{"compound": "NbNi6Al", "space_group": "Fm-3m", "method": "r2SCAN", "net magnetic moment [μB per formula unit]": 0.00}
{"compound": "Sc3SiSe2", "space_group": "C2/c", "method": "r²SCAN+rVV10", "net magnetic moment [μB per formula unit]": 0.00}